formula & symmetry & functional & net magnetic moment [μB/formula unit] \\
\hline
SrCo₂O₄ & Ama2 & r2SCAN+U & 0.00 \\